First-principles data

- Ag1 Ge1 N1 O1 in Pmc2_1, #26: MACE-MPA-0 (machine-learned potential) cell volume (Z = 2) 125.9 Å³